{"formula": "K1 S5 Ta1", "sg": "P2₁/c", "case": "V_K, site 4e, (x, y, z) = (0.35, 0.64, 0.93), μ limit with the lowest defect E_form", "xc": "r2SCAN with HSE06 band edges", "remark": "further charges may be stable", "E_form (EF at midgap) [eV]": 0.20}
{"formula": "Ba3 S7 Sb2", "sg": "C2/c", "case": "Cl_S, 8f site at (0.25, 0.1, 0.63), most favorable growth conditions for the defect", "xc": "r2SCAN+rVV10 with HSE06 band edges", "remark": "further charges may be stable", "E_form (EF at midgap) [eV]": 0.64}